Simulation summary

compound & space group & case & experiment & theory & remark & result \\
\hline
LiTaCoGa & F-43m & carriers: electrons & - & PBEsol, with HSE06's band energies & - & valley factor for n-type carriers 2.9 \\
YCo2RhB & P4/mmm & - & - & r2SCAN meta-GGA & - & volume per atom 13.3 Å³/atom \\
GaCo$_{3}$ & #194 & - & - & r2SCAN meta-GGA & - & Co atomic magnetic moment μ(Co) 1.77 Bohr magnetons; Ga atomic magnetic moment μ(Ga) -0.08 Bohr magnetons \\
KCoOsP2 & I-4m2 & - & - & r2SCAN meta-GGA & - & ⟨V$_{Bader}$⟩(K) 20.2 Å^3; ⟨V$_{Bader}$⟩(Co) 12.0 Å^3; ⟨V$_{Bader}$⟩(Os) 19.1 Å^3; ⟨V$_{Bader}$⟩(P) 22.3 Å^3 \\
ordered BeSn$_{0.5}$Ge$_{0.5}$As$_{2}$ & #82 & - & - & GGA-PBEsol & - & Debye temperature from elastic constants 365.2 K \\
MnVP & #62 & - & - & r2SCAN meta-GGA & - & calculated bandgap energy 0.00 eV \\
Ga$_{5}$Pt$_{3}$Sm$_{2}$ & #72 & - & - & linear response in r2SCAN & - & electron-phonon coupling constant λ (r2SCAN) 0.61 \\
petalite (AlLiSi$_{4}$O$_{10}$) & - & - & refractive index = 1.51 (petalite, at 589 nm, mean index); AlLiSi4O10 (petalite): size of the birefringence = 0.014 (at 589 nm) & r2SCAN meta-GGA & - & electronic part of the relative permittivity (ε$_{el}$) 2.27; lattice contribution to the static dielectric constant 2.06; n 1.51; optical birefringence 0.011; below-gap reflectance 0.041; electronic polarizability 15.2 Å³ per formula unit \\
PtSO$_{4}$ & #72 & - & - & r2SCAN+rVV10 & - & band-gap shift per unit pressure 2.5 meV/GPa; calculated slope of E$_{g}$ versus the natural logarithm of volume -0.09 eV; calculated volume deformation potential of the minimum direct band gap -0.33 eV; incompressibility K 37.2 GPa \\
Ga5BP6 & Pmm2 & - & - & GGA-PBEsol & - & heat of formation -0.33 eV atom⁻¹ \\
MoVNb$_{2}$ & #216 & (1 1 0) face, 6.7 Å film & - & HSE06 hybrid DFT & - & calculated bandgap energy 0.00 eV \\
vacancy-ordered double perovskite PtRb$_{2}$Cl$_{6}$ & - & +0.5% biaxial strain in the (001) plane & - & GGA-PBEsol & doubtful & harmonic mean of the directional hole effective masses 2.599 m0 \\
TiWTa$_{2}$ & #225 & - & - & r2SCAN meta-GGA & - & calculated bandgap energy 0.00 eV \\
CuNiTe & #129 & - & - & HSE06 hybrid DFT & - & calculated bandgap energy 0.00 eV \\
MgAg$_{2}$P$_{2}$S$_{6}$ & #15 & - & - & r2SCAN+rVV10 & - & vibrational Helmholtz free energy at 50 K 45 meV/atom; vibrational Helmholtz free energy at 100 K 42 meV/atom; vibrational Helmholtz free energy at 200 K 25 meV/atom; vibrational Helmholtz free energy at 298 K -1 meV/atom; vibrational Helmholtz free energy at 600 K -120 meV/atom; vibrational Helmholtz free energy at 1000 K -335 meV/atom \\
FeTaGe & #62 & (1 0 1) face & - & r2SCAN meta-GGA & on (101), next to Ta & E$_{a}$(H$_{2}$* dissociation, r2SCAN) 0.41 eV; E$_{TS}$(H$_{2}$ dissociation, r²SCAN) -0.09 eV \\